Simulation summary

Calculations on orthorhombic C7H7CuINO (space group P212121) with r²SCAN+rVV10 yield a bulk modulus K of 12 GPa.
Calculations on monoclinic C14H12F2MgO6 (space group P21/c) with r²SCAN+rVV10 yield a bulk modulus K of 18 GPa.
Calculations on cubic Ba6Sn2NF (space group Fm-3m) with r²SCAN+rVV10 yield a bulk modulus K of 37 GPa.
With AM05, we obtain for cubic ZrPtPb (space group F-43m) a bulk modulus K of 130 GPa.